Crystal; Space group; Method; Result
monoclinic VPd2Au6; C2/m; r2SCAN meta-GGA; "average V Bader charge 1.31 e; average Pd Bader charge -0.08 e; average Au Bader charge -0.19 e"
monoclinic RbLiScF5; C2/c; r2SCAN meta-GGA; "average Rb Bader charge 0.91 e; average Li Bader charge 0.92 e; average Sc Bader charge 2.25 e; average F Bader charge -0.82 e"